Calculated properties

r2SCAN+rVV10 run on Cs₂HgO₂ (space group I4/mmm) finished: total magnetic moment per formula unit = 0.00 μB
r2SCAN run on Al₁₈Hf₃MgZn₂ (space group Pmmm) finished: net magnetic moment = 0.00 μB/formula unit
vdW-DF-cx run on Mo₂NbS₈V (space group P6̄m2) (remark: another spin order may be lower) finished: total magnetic moment = 0.79 μB per formula unit
r2SCAN+rVV10 run on K2Ag3AuTe3 (space group C2/m) finished: magnetic moment = 0.00 μB/formula unit